Simulation summary

crystal  symmetry  method  reflectivity for light of wavelength 450 nm [%]  reflectivity for light of wavelength 550 nm [%]  reflectivity for light of wavelength 633 nm [%]  reflectivity for light of wavelength 650 nm [%]
Zr2Rh3Cu  P-3m1  r²SCAN  48  51  51  51
Zr2Ta3Si4  P21/c  r²SCAN  46  50  53  53
LaY2Ir2PtZn3  Amm2  r²SCAN  52  53  60  61
Mn2Am2O7  Fd-3m  r2SCAN+U  19  19  12  10